Computed values

[r²SCAN+SOC] AgGaTe₂ (P4̄m2, no. 115), Ag-site Pb (Pb_Ag), on 1 of 8 sublattice sites (remark: doubtful: it includes the strain energy of another functional's geometry): energy of substitution = 1.00 eV
[r²SCAN+rVV10] Cl₄EuNa (P2/c, no. 13): effective hole mass parallel to a = 1.3 m_e, hole effective mass along c = 6.1 m_e, effective mass of holes in the b direction = 13 m_e
[BEEF-vdW] α-alane (AlH₃): heat of formation = 0.00 eV/atom; vs measured: formation enthalpy -11 kJ/mol, or -0.0285 eV/atom (298 K, polymeric solid)
[PBEsol] NiRuSi₃W (R3m, no. 160) (remark: without LO-TO splitting): maximum zone-center phonon frequency (no LO-TO splitting) = 353 1/cm
[HSEsol] AgSi (Immm): lowest q = 0 optical phonon frequency ν_opt (minus sign if imaginary) = 23.94 1/cm
[r²SCAN with HSE06 band edges] OSZn₂ (I4̄2d, no. 122), O-site N (N_O), defect formation energy minimized over growth conditions: ΔEf(q = +1) with the Fermi energy at the VBM = 2.25 eV, ΔEf(q = 0) with the Fermi energy at the VBM = 2.16 eV, ΔEf(q = -1) with the Fermi energy at the VBM = 3.18 eV
[HSE06] Ca₇Cl₁₂S (R3̄, no. 148): computed Eg = 6.06 eV
[r²SCAN+U] SrFe2(P2O7)2 (P-1), (112) surface, ending in O over half a plane of O and O: occupied surface-state level above the bulk VBM = 1.08 eV, offset of the empty surface band minimum below the bulk CBM = 0.39 eV, direction-averaged surface stress (tensile positive) = 1.8 N/m
[r²SCAN+rVV10] AcRbSe₃Sn (P2₁/m, no. 11): principal EFG component Vzz at the Sn site = -11.8 ×10²¹ V/m², EFG asymmetry parameter η at the Sn site = 0.09
[r2SCAN] Au₅GaZn (Cmcm, no. 63): ρλ along the worst axis = 13.9 ×10⁻¹⁶ Ω m²
[r²SCAN+U] In₃MnO₆ (R3̄, no. 148): VB effective density of states at room temperature = 3.1e+20 cm^-3, energy offset ΔE to the next same-spin valence band = 0.00 eV, ΔE to VB top of opposite spin = 1.89 eV
[HSE06] At₆InO₁₈Rb₂ (R3̄, no. 148): max abs(m) in O atomic spheres = 0.10 Bohr magnetons
[HSE06] (0001) GeSb₄Se₇ surface (P3̄m1, no. 164), terminated by Se over Sb, Se and Sb, from the bulk band edges: surface electron affinity = 4.77 eV
[r2SCAN] MgP₂ (Pna2₁, no. 33): elastic constant C44 = 37.2 GPa, elastic constant C55 = 25.9 GPa, elastic constant C66 = 23.3 GPa
[r²SCAN+rVV10] Co₂MnSe₆ (C2/m, no. 12): Co 3d projected DOS at the Fermi level (states/eV per Co atom) = 0.56, Mn 3d projected DOS at the Fermi level (states/eV per Mn atom) = 0.13, Se 4p projected DOS at the Fermi level (states/eV per Se atom) = 0.34
[r²SCAN+rVV10] As₂AuHgNaSr (Pmma, no. 51): mass density = 7.43 g/cc, decomposition energy (negative if stable) = 27 meV atom⁻¹, cohesive energy = 2.96 eV/atom